First-principles data

r2SCAN meta-GGA run on Ag3Sn (#139) finished: ħω_p,a = 7.3 eV, c-axis plasma frequency = 6.7 eV
r2SCAN meta-GGA run on La2Ru5Ga9 (#139) finished: ħΩ_p = 2.3 eV, ⟨v_F²⟩^(1/2) = 0.36 ×10⁶ m/s, ω_log = 15 meV, root-mean-square phonon energy ħω_2 weighted by electron–phonon coupling = 18 meV, λ⟨(ħω)²⟩ = 76 meV², median phonon energy weighted by α²F(ω)/ω = 17 meV
r2SCAN meta-GGA run on B1 ScAs finished: ħΩ_p = 2.6 eV, ⟨v_F²⟩^(1/2) = 0.71 ×10⁶ m/s, electronic density of states N(E_F) for both spin directions = 0.11 per eV per atom, electron-phonon coupling parameter λ_ep = 0.10, electron–phonon transport coupling constant λ_tr = 0.11, phonon energy at which the cumulative transport electron-phonon coupling reaches half its total = 28 meV
r2SCAN meta-GGA run on TaNi2 (#139) finished: ħω_p,a = 4.5 eV, c-axis plasma frequency = 3.9 eV
r2SCAN meta-GGA run on WRu7 (#187) finished: ħΩ_p = 6.0 eV, ⟨v_F²⟩^(1/2) = 0.47 ×10⁶ m/s, electronic density of states N(E_F) for both spin directions = 0.87 per eV per atom, electron-phonon coupling parameter λ_ep = 0.53, electron–phonon transport coupling constant λ_tr = 0.49, phonon energy at which the cumulative transport electron-phonon coupling reaches half its total = 24 meV
r2SCAN meta-GGA run on MgIn (P4/mmm) finished: ħω_p,a = 9.9 eV, c-axis plasma frequency = 9.1 eV